When SnGe2SeTeS (No. 8) is calculated with DFT-PBEsol, the cell volume V is 581.8 Å³ and the number of atoms in the cell is 24. When La4P3Se (No. 65) is calculated with r²SCAN+rVV10, the cell volume V is 443.5 Å³ and the number of atoms in the cell is 16. We ran DFT-r2SCAN on MnFeNi4Ga2 (No. 123) and found that its cell volume V is 94.48 Å³ and its number of atoms in the cell is 8. We ran DFT-r2SCAN on MnAuZn (No. 189) and found that its cell volume V is 143.2 Å³ and its number of atoms in the cell is 9. When Cd4SeTe3 (No. 6) is calculated with AM05, the cell volume V is 261.4 Å³, the number of formula units Z is 1 and the volume per atom is 32.67 Å³. When Mo3CuAl2 (P2/m) is calculated with DFT-PBEsol, the cell volume V (6 atoms) is 86.59 Å³ and the volume per atom is 14.43 Å³. We ran PET-OMat-S (machine-learned potential) on Mn5PtNi2 (I4/mmm) and found that its cell volume V (16 atoms) is 198.2 Å³ and its volume per atom is 12.39 Å³. We ran DFT (LDA) on A15 Cr3Ge and found that its cell volume V is 91.32 Å³ and its number of atoms in the cell is 8. We ran GFN1-xTB (tight binding) on Al4AsP2Sb (No. 8) and found that its cell volume V (16 atoms) is 354.2 Å³. When SrCa5SSe3Te2 (No. 8) is calculated with DFT-r2SCAN, the cell volume V (Z = 2) is 689.6 Å³. When Ni2ZnAs2 (No. 187) is calculated with r²SCAN+rVV10, the cell volume V is 144.1 Å³ and the number of atoms in the cell is 10. We ran MACE-MPA-0 (machine-learned potential) on Al4PAs3 (No. 121) and found that its cell volume V is 362.6 Å³, its number of atoms in the cell is 16 and its volume per atom is 22.66 Å³. When Cs2GeI4 (I4/mmm) is calculated with r²SCAN+rVV10, the cell volume V (Z = 2) is 644.3 Å³. When K2Al(SO4)F3 (Pbcn) is calculated with DFT-r2SCAN, the cell volume V is 618.6 Å³, the number of formula units Z is 4 and the volume per atom is 14.06 Å³. We ran DFT-r2SCAN on BaTaO3Br (No. 36) and found that its cell volume V is 463.4 Å³ and its number of atoms in the cell is 24. We ran DFT-r2SCAN on W6Cu7 (R-3m) and found that its cell volume V (hexagonal axes, Z = 3) is 515.9 Å³ and its volume per atom is 13.23 Å³.